Q: What does PET-OMat-S+D3(BJ) (machine-learned potential) give for CdMgHg2S3Se (Pm)?
A: The unit-cell volume is 205.0 Å³ and the number of formula units Z is 1.

Task: estimate the r²SCAN result for orthorhombic MgSiN2 (Pna21).
Answer: unit cell volume 169.6 Å³, number of atoms in the cell 16 and volume per atom 10.60 Å³

Q: What does PET-OMAD-S (machine-learned potential) give for Sn3GeSb4 (P-3m1)?
A: The cell volume V is 218.1 Å³ and the number of formula units Z is 1.

Q: What does vdW-DF3-opt1 give for GeF4 (I-43m)?
A: The unit-cell volume (Z = 2) is 151.0 Å³.

Task: estimate the r²SCAN result for MoMnB3 (Cmcm).
Answer: cell volume 179.0 Å³, number of atoms in the cell 20 and volume per atom 8.950 Å³

Task: estimate the HISS+SOC result for Mg2Au3Sb (P-3m1).
Answer: volume of the unit cell 115.1 Å³ and number of formula units Z 1

Q: What does r2SCAN+rVV10 give for Cs2MnCl6 (Fm-3m)?
A: The unit cell volume (Z = 4) is 1027 Å³.

Q: What does LDA give for InGaTe (P3m1)?
A: The unit cell volume is 77.17 Å³ and the number of formula units Z is 1.

Task: estimate the EAM (force field) result for NiCu3 (I4/mmm).
Answer: unit cell volume (Z = 2) 92.87 Å³

Task: estimate the PET-OMAD-S (machine-learned potential) result for Zn2SSe (P3m1).
Answer: cell volume V 249.2 Å³ and number of atoms in the cell 12

Q: What does optPBE-vdW give for PbAs (C2/m)?
A: The volume of the conventional unit cell is 765.0 Å³ and the number of formula units Z is 12.

Q: What does r²SCAN give for VS2 (Fd-3m)?
A: The unit-cell volume (48 atoms) is 852.3 Å³ and the volume per atom is 17.76 Å³.

Q: What does r²SCAN give for SmIr2B2 (Fddd)?
A: The unit cell volume is 592.4 Å³, the number of atoms in the cell is 40 and the volume per atom is 14.81 Å³.

Q: What does PET-MAD-S 1.6 (machine-learned potential) give for K2NaYI6 (R3)?
A: The cell volume (hexagonal axes) is 1303 Å³, the number of formula units Z is 3 and the volume per atom is 43.43 Å³.

Task: estimate the GGA-PBEsol result for CoB (P63/mmc).
Answer: volume of the conventional unit cell (Z = 2) 31.80 Å³

Task: estimate the PET-MAD-S 1.6 (machine-learned potential) result for Ga2PSb (R3m).
Answer: cell volume V (hexagonal axes) 293.2 Å³, number of formula units Z 3 and volume per atom 24.43 Å³